DFT results

formula; space group; functional; remark; result
trigonal InSc2N3; P-3m1; GGA-PBE; -; "volume of the unit cell 72.19 Å³; number of formula units Z 1"
Li3NbO4; P63/mmc; r2SCAN meta-GGA; -; conventional cell volume (16 atoms) 166.1 Å³
Ti2PtAl3; P63/mmc; MACE-MPA-0 (machine-learned potential); -; "unit cell volume 190.8 Å³; number of formula units Z 2"
orthorhombic GeF2; P2_12_12_1; HSE06 hybrid DFT; -; "cell volume 225.1 Å³; number of formula units Z 4"
monoclinic InAl3Ag4Te8; C2; PET-OMat-S (machine-learned potential); -; "unit cell volume 1035 Å³; number of atoms in the cell 32"
SbSCl; P21/m; r2SCAN+D4; -; "volume of the conventional unit cell 170.5 Å³; number of atoms in the cell 6"
rhombohedral BaNi2Fe8O19Te2; R3; r2SCAN+U+rVV10; -; volume of the unit cell (hexagonal axes, Z = 3) 1199 Å³
RbScS2O8; P-3m1; r2SCAN+D3(BJ)-ATM; -; "unit cell volume (Z = 1) 187.6 Å³; volume per atom 15.63 Å³"
orthorhombic Sn2BiAuO6; Pmm2; GGA-PBE; doubtful; "unit cell volume 144.6 Å³; number of formula units Z 1"
SnCd4Se4Te; R3m; rev-vdW-DF2; -; "cell volume (hexagonal axes) 744.3 Å³; number of formula units Z 3"
cubanite (CuFe2S3); Pnma; DFT-LDA; it relaxed far from the starting structure; unit cell volume (Z = 4) 340.6 Å³
monoclinic SnZnAg2TeSe3; Cm; r2SCAN+rVV10; -; "cell volume V 435.2 Å³; number of formula units Z 2; volume per atom 27.20 Å³"
CdO; F-43m; GGA-PBEsol; -; "volume of the unit cell 130.6 Å³; number of formula units Z 4; volume per atom 16.32 Å³"
tetragonal Sn2ZrGeO8; I-4; MACE-MPA-0+D3(BJ) (machine-learned potential); -; "cell volume (24 atoms) 266.2 Å³; volume per atom 11.09 Å³"
gamma-Ni; -; revTPSS; -; conventional cell volume (4 atoms) 41.32 Å³
tetragonal Ba3AsClBr2; P4/mmm; GGA-PBEsol; -; "cell volume V 270.9 Å³; number of atoms in the cell 7"
tetragonal UAsS; P4/nmm; PET-OMat-S (machine-learned potential); -; "unit-cell volume 119.8 Å³; number of formula units Z 2; volume per atom 19.97 Å³"
orthorhombic GaAl3P2As2; Fmm2; RPBE; -; "unit cell volume 729.6 Å³; number of formula units Z 4"
monoclinic MoNbCo2S6; C2/m; r2SCAN+rVV10; -; "conventional cell volume 2616 Å³; number of formula units Z 16"
Na2CoSnO4; P2/m; GGA-PBEsol; -; "unit cell volume 90.88 Å³; number of formula units Z 1"
hexagonal TaNb4C2N3; P-6m2; r2SCAN+SOC; -; "conventional cell volume (10 atoms) 111.0 Å³; volume per atom 11.10 Å³"
hexagonal SnAgY; P6_3mc; GGA-PBE; -; "conventional cell volume 144.5 Å³; number of formula units Z 2"
monoclinic Zr8TiHf3N4; C2/m; GGA-PBEsol; -; volume of the conventional unit cell (32 atoms) 553.7 Å³
triclinic Mo2AlLi3O6; P1; r2SCAN+U; -; volume of the conventional unit cell (Z = 1) 114.2 Å³
monoclinic SnCs2GeBr6; P2_1/m; r2SCAN+rVV10; -; "cell volume 750.2 Å³; number of formula units Z 2"
D019 Mn3Ge; -; HSE06 hybrid DFT; -; "cell volume V (8 atoms) 132.2 Å³; volume per atom 16.53 Å³"
zincblende AlAs; -; GGA-PBE; -; "volume of the unit cell 188.9 Å³; number of formula units Z 4; volume per atom 23.61 Å³"
Pd3Pb2S2; Imma; r2SCAN meta-GGA; -; "unit cell volume 586.0 Å³; number of atoms in the cell 28"
Ni2In-type SrF2; P63/mmc; GGA-PBEsol; -; unit cell volume (Z = 2) 83.02 Å³
RaCaScSbO6; F-43m; revTPSS; -; "cell volume (40 atoms) 550.2 Å³; volume per atom 13.75 Å³"
orthorhombic NbNaF3; Imma; r2SCAN meta-GGA; doubtful: the cells may be in different spin or electronic states, so their differences needn't come from the stated change; "volume of the conventional unit cell 250.8 Å³; number of formula units Z 4"
orthorhombic NiScC2; Amm2; DFT-LDA; -; unit cell volume (Z = 2) 80.31 Å³